CdScSbTe in R3m, #160 was studied in LDA, where its unit-cell volume (hexagonal axes) equals 403.1 Å³ and its number of formula units Z equals 3. Hf2Ag in I4/mmm was studied in AM05, where its unit cell volume (Z = 2) equals 119.5 Å³. Within GGA-PBEsol, ordered Ge0.3Si0.7 in I-4m2, #119 is found to have a unit cell volume (20 atoms) of 415.9 Å³ and a volume per atom of 20.80 Å³. Mn2FeAl4Si2 in I4/mmm, #139 was studied in r²SCAN, where its unit cell volume equals 217.8 Å³, its number of atoms in the cell equals 18 and its volume per atom equals 12.10 Å³. Ni37Os2O40 in P-1, #2 was studied in r²SCAN+U, where its cell volume (79 atoms) equals 739.4 Å³ and its volume per atom equals 9.360 Å³. SrPt3Si2 in P6/mmm was studied in optB88-vdW, where its volume of the conventional unit cell (Z = 1) equals 109.4 Å³. Si3Ge2Sn in P3m1 was studied in GGA-PBE, where its unit cell volume (Z = 1) equals 146.1 Å³. Ag16TiSi7S24 in P1, #1 was studied in r²SCANh, where its conventional cell volume equals 1040 Å³, its number of formula units Z equals 1 and its volume per atom equals 21.66 Å³. MgCdSe2 in R3m was studied in RPBE, where its unit-cell volume (hexagonal axes) equals 353.0 Å³, its number of formula units Z equals 3 and its volume per atom equals 29.42 Å³. BeB2C2 in Pmc21, #26 was studied in r²SCAN, where its unit-cell volume equals 79.20 Å³ and its number of formula units Z equals 2. Within r²SCAN, ordered Fe3Ga1.5Al0.5V in Immm, #71 (remark: doubtful) is found to have a conventional cell volume (24 atoms) of 290.5 Å³. Within SCAN, α-V2O5 is found to have a conventional cell volume of 175.4 Å³, a number of atoms in the cell of 14 and a volume per atom of 12.53 Å³. Na2TlCrCl8 in P2/m was studied in r²SCAN+U+rVV10, where its conventional cell volume (12 atoms) equals 287.8 Å³. NaInZr2O6 in P4/mmm, #123 was studied in MACE-MPA-0 (machine-learned potential), where its cell volume (10 atoms) equals 143.8 Å³ and its volume per atom equals 14.38 Å³. Within HSE, ZrPdCu4 in F-43m, #216 is found to have a cell volume of 329.2 Å³ and a number of atoms in the cell of 24. anti-CdI2-type Ti2O was studied in GGA-PBEsol, where its cell volume (Z = 1) equals 35.72 Å³.